DFT results

Crystal & Space group & Theory & Result \\
\hline
Nb$_{6}$RhAu intermetallic & Pm$\bar{3}$ & HSE03 & unit cell volume 137.7 Å³; number of atoms in the cell 8 \\
PdAg$_{2}$Au$_{6}$ intermetallic & C2/m & r2SCAN meta-GGA & unit cell volume (Z = 2) 318.8 Å³ \\
tantalum niobium phosphide (TaNbP$_{2}$) & Pmm2 & DFT (PBE) & unit cell volume 63.99 Å³; number of atoms in the cell 4 \\
OsPt$_{7}$Ru$_{8}$Sc$_{15}$V & R3m & DFT (PBEsol) & unit cell volume (hexagonal axes) 1553 Å³; number of formula units Z 3; volume per atom 16.18 Å³ \\
La$_{2}$PtNi$_{3}$ intermetallic & R$\bar{3}$m & SG4 & unit cell volume (hexagonal axes, 18 atoms) 301.5 Å³ \\
AsCs$_{3}$S$_{3}$ & P2$_{1}$3 & HSEsol & unit cell volume (28 atoms) 1039 Å³; volume per atom 37.09 Å³ \\
MgPd3Cu2 & P-3m1 & HSE06 hybrid DFT & unit cell volume (6 atoms) 84.53 Å³; volume per atom 14.09 Å³ \\
Pb$_{2}$SeTe & R$\bar{3}$m & r2SCAN meta-GGA & unit cell volume (hexagonal axes, 12 atoms) 384.9 Å³; volume per atom 32.08 Å³ \\
LiTiO2 & P-3m1 & MACE-MPA-0 (machine-learned potential) & unit cell volume (Z = 1) 37.86 Å³ \\
Bi$_{2}$CF$_{2}$ & P$\bar{3}$m1 & SevenNet-0 (machine-learned potential) & unit cell volume (5 atoms) 89.22 Å³; volume per atom 17.84 Å³ \\
radium iron palladium oxide (Ra$_{2}$FePdO$_{6}$) & P2/c & r2SCAN+U & unit cell volume 307.4 Å³; number of atoms in the cell 20 \\
cadmium zirconium nitride (CdZr$_{3}$N$_{2}$) & P6$_{3}$/mmc & r2SCAN meta-GGA & unit cell volume (Z = 2) 189.1 Å³; volume per atom 15.76 Å³ \\
SnPb$_{3}$ intermetallic & Cm & DFT (PBE) & unit cell volume (Z = 2) 337.6 Å³ \\
SSe$_{7}$Si$_{3}$Sn & P1 & PET-MAD-S 1.6 (machine-learned potential) & unit cell volume 325.6 Å³; number of formula units Z 1; volume per atom 27.13 Å³ \\
cesium sodium titanium oxide (CsNaTiO$_{3}$) & Cmcm & HSE06 hybrid DFT & unit cell volume (24 atoms) 383.3 Å³; volume per atom 15.97 Å³ \\
MgSnS2 & P4/nmm & r2SCAN+rVV10 & unit cell volume 207.7 Å³; number of atoms in the cell 8; volume per atom 25.97 Å³ \\
lead oxide (PbO$_{2}$) & P$\bar{3}$m1 & r2SCAN meta-GGA & unit cell volume 45.51 Å³; number of atoms in the cell 3 \\
sodium magnesium rhodium hydride (Na$_{2}$MgRhH$_{6}$) & Fm$\bar{3}$m & r2SCAN meta-GGA & unit cell volume (40 atoms) 398.8 Å³ \\
Co$_{3}$GeSi$_{2}$Ti$_{3}$ & P$\bar{6}$2m & SevenNet-0 (machine-learned potential) & unit cell volume (Z = 1) 119.8 Å³ \\
Mo & P63/mmc & r2SCAN meta-GGA & unit cell volume 32.06 Å³; number of atoms in the cell 2; volume per atom 16.03 Å³ \\
gold chloride (AuCl) & P6$_{3}$mc & PET-MAD-S 1.6+D3(BJ) (machine-learned potential) & unit cell volume (Z = 2) 85.91 Å³ \\
Al$_{4}$AsP$_{3}$ & Cm & PET-OMat-S (machine-learned potential) & unit cell volume 344.1 Å³; number of formula units Z 2; volume per atom 21.50 Å³ \\
osmium phosphide (OsP$_{3}$) & P$\bar{1}$ & r2SCAN meta-GGA & unit cell volume 128.2 Å³; number of formula units Z 2 \\
CoO$_{6}$Si$_{2}$Sr & C2/c & DFT (PBEsol) & unit cell volume 458.0 Å³; number of formula units Z 4 \\